DFT (PBEsol) run on HfMnFeP₂ (space group F222) finished: volume of the unit cell = 250.8 Å³, number of atoms in the cell = 20
DFT (PBEsol) run on MgZn₃ (space group P6₃/mmc) finished: volume of the unit cell = 123.6 Å³, number of atoms in the cell = 8
PET-OMat-S (machine-learned potential) run on K (space group Im-3m) finished: volume of the unit cell = 145.7 Å³, number of atoms in the cell = 2, volume per atom = 72.87 Å³
DFT (PBEsol) run on Pb₂SiGe₅ (space group Cm) finished: volume of the unit cell = 423.6 Å³, number of formula units Z = 2
r2SCAN+rVV10 run on Na₃AsBr₆ (space group P2₁/c) finished: volume of the unit cell (20 atoms) = 543.8 Å³, volume per atom = 27.19 Å³
r2SCAN meta-GGA run on beta-NH₄LiSO₄ (space group Pna2₁) finished: volume of the unit cell (44 atoms) = 418.9 Å³, volume per atom = 9.520 Å³
r2SCAN meta-GGA run on BaZnIn3 (space group I4mm) finished: volume of the unit cell = 274.2 Å³, number of formula units Z = 2
r2SCAN meta-GGA run on Hf₂W₅N₇ (space group C2/m) finished: volume of the unit cell = 297.4 Å³, number of atoms in the cell = 28, volume per atom = 10.62 Å³